DFT results

formula & symmetry & system & method & remark & surface ionization energy [eV] \\
\hline
VRuAs & F-43m & (311) surface, ending in Ru over As, from the bulk band edges & r²SCAN & - & 4.30 \\
Nd3BiO6 & Ia-3 & (111) surface & r²SCAN & 4f levels left out & 4.75 \\
(100)-oriented SnGe2O6 surface & C2/c & top layer O, then Sn, from the bulk band edges & HSE & - & 9.61 \\
FeS6F2 & P-1 & (012) surface, ending in S over F, from the bulk band edges & HSE & - & 5.95 \\